First-principles data

Task: estimate the r2SCAN+rVV10 result for monolayer molybdenum diselenide supported on tantalum disulfide.
Answer: unrelaxed separation energy per unit area 0.367 J/m^2, interface distance d 3.16 angstrom, contact work function 6.13 eV and change in E_vac after adding the 2D layer -0.546 eV

Task: estimate the r2SCAN+rVV10 result for monolayer tungsten disulfide supported on tantalum carbide (100).
Answer: unrelaxed separation energy per unit area 0.683 J/m^2, interface distance d 2.995 angstrom, contact work function 3.638 eV and change in E_vac after adding the 2D layer 0.433 eV

Task: estimate the r2SCAN+rVV10 result for monolayer bismuth oxybromide supported on gallium(010).
Answer: unrelaxed separation energy per unit area 0.232 J/m^2, interface distance d 3.461 angstrom and contact work function 4.897 eV

Q: What does r2SCAN+rVV10 give for monolayer PtTe2 on TiC(100)?
A: The unrelaxed separation energy per unit area is 0.552 J/m^2, the interface distance d is 2.86 angstrom, the contact work function is 4.56 eV and the change in E_vac after adding the 2D layer is -0.0714 eV.

Q: What does r2SCAN+rVV10 give for monolayer tungsten disulfide supported on lead(111)?
A: The unrelaxed separation energy per unit area is 0.403 J/m^2, the interface distance d is 3.32 angstrom, the contact work function is 3.83 eV and the change in E_vac after adding the 2D layer is 0.433 eV.

Q: What does r2SCAN+rVV10 give for monolayer α-In2Se3 (tetrahedral In down) on Ag(100)?
A: The unrelaxed separation energy per unit area is 0.553 J/m^2, the interface distance d is 2.66 angstrom, the contact work function is 4.30 eV and the change in E_vac after adding the 2D layer is 1.14 eV.

Task: estimate the r2SCAN+rVV10 result for monolayer tin diselenide supported on 1T-TaSe2.
Answer: unrelaxed separation energy per unit area 0.253 J/m^2, interface distance d 3.391 angstrom and contact work function 4.829 eV

Task: estimate the r2SCAN+rVV10 result for monolayer WSSe (Se side down) on NiSi2(110).
Answer: unrelaxed separation energy per unit area 0.353 J/m^2, interface distance d 3.42 angstrom, contact work function 5.03 eV and change in E_vac after adding the 2D layer 0.452 eV

Q: What does r2SCAN+rVV10 give for monolayer tin diselenide supported on ruthenium(0001) (remark: the sheet didn't stay whole)?
A: The unrelaxed separation energy per unit area is 5.507 J/m^2, the interface distance d is 1.889 angstrom, the contact work function is 5.109 eV and the change in E_vac after adding the 2D layer is 0.223 eV.

Task: estimate the r2SCAN+rVV10 result for monolayer ZrS2 on HfTe2.
Answer: unrelaxed separation energy per unit area 0.238 J/m^2, interface distance d 3.46 angstrom, contact work function 4.89 eV and change in E_vac after adding the 2D layer 0.432 eV

Task: estimate the r2SCAN+rVV10 result for monolayer MoSi2N4 supported on copper(111).
Answer: unrelaxed separation energy per unit area 0.429 J/m^2, interface distance d 3.18 angstrom, contact work function 4.96 eV and change in E_vac after adding the 2D layer -0.847 eV

Q: What does r2SCAN+rVV10 give for monolayer palladium disulfide supported on cobalt disilicide (111) (remark: the sheet didn't stay whole)?
A: The unrelaxed separation energy per unit area is 1.122 J/m^2, the interface distance d is 2.30 angstrom, the contact work function is 5.247 eV and the change in E_vac after adding the 2D layer is -0.412 eV.

Q: What does r2SCAN+rVV10 give for monolayer gallium telluride supported on tin(101)?
A: The unrelaxed separation energy per unit area is 0.306 J/m^2, the interface distance d is 3.317 angstrom, the contact work function is 4.236 eV and the change in E_vac after adding the 2D layer is -0.120 eV.

Task: estimate the r2SCAN+rVV10 result for monolayer BiOBr on IrO2(110) (remark: the sheet didn't stay whole).
Answer: unrelaxed separation energy per unit area 0.707 J/m^2, interface distance d 1.888 angstrom, contact work function 5.978 eV and change in E_vac after adding the 2D layer -1.168 eV

Q: What does r2SCAN+rVV10 give for monolayer ZrS2 on NbC(100)?
A: The unrelaxed separation energy per unit area is 1.02 J/m^2, the interface distance d is 2.73 angstrom, the contact work function is 3.74 eV and the change in E_vac after adding the 2D layer is 1.47 eV.

Q: What does r2SCAN+rVV10 give for monolayer Bi2Se3 on Td-WTe2?
A: The unrelaxed separation energy per unit area is 0.268 J/m^2, the interface distance d is 3.214 angstrom, the contact work function is 4.742 eV and the change in E_vac after adding the 2D layer is 0.199 eV.

Task: estimate the r2SCAN+rVV10 result for monolayer hafnium diselenide supported on titanium(11-20) (remark: the sheet didn't stay whole).
Answer: unrelaxed separation energy per unit area 2.71 J/m^2, interface distance d 1.71 angstrom, contact work function 3.25 eV and change in E_vac after adding the 2D layer 1.55 eV

Task: estimate the r2SCAN+rVV10 result for monolayer tungsten diselenide supported on iron(110).
Answer: unrelaxed separation energy per unit area 1.17 J/m^2, interface distance d 2.36 angstrom, contact work function 4.92 eV and change in E_vac after adding the 2D layer -0.672 eV

Task: estimate the r2SCAN+rVV10 result for monolayer zirconium nitride chloride supported on titanium(0001) (remark: the sheet didn't stay whole).
Answer: unrelaxed separation energy per unit area 1.354 J/m^2, interface distance d 2.316 angstrom, contact work function 4.510 eV and change in E_vac after adding the 2D layer -0.140 eV

Task: estimate the r2SCAN+rVV10 result for monolayer WSSe (S side down) supported on indium(001).
Answer: unrelaxed separation energy per unit area 0.390 J/m^2, interface distance d 3.202 angstrom, contact work function 4.068 eV and change in E_vac after adding the 2D layer -0.341 eV

Q: What does r2SCAN+rVV10 give for monolayer SnS2 on Td-WTe2?
A: The unrelaxed separation energy per unit area is 0.233 J/m^2, the interface distance d is 3.434 angstrom, the contact work function is 4.678 eV and the change in E_vac after adding the 2D layer is 0.523 eV.

Task: estimate the r2SCAN+rVV10 result for monolayer bismuth selenide supported on 1T-TaS2.
Answer: unrelaxed separation energy per unit area 0.272 J/m^2, interface distance d 3.207 angstrom and contact work function 5.209 eV

Task: estimate the r2SCAN+rVV10 result for monolayer MoSSe (S side down) supported on graphite.
Answer: unrelaxed separation energy per unit area 0.325 J/m^2, interface distance d 3.494 angstrom, contact work function 4.260 eV and change in E_vac after adding the 2D layer -0.371 eV

Task: estimate the r2SCAN+rVV10 result for monolayer palladium diselenide supported on titanium diselenide.
Answer: unrelaxed separation energy per unit area 0.271 J/m^2, interface distance d 3.17 angstrom, contact work function 5.53 eV and change in E_vac after adding the 2D layer -0.186 eV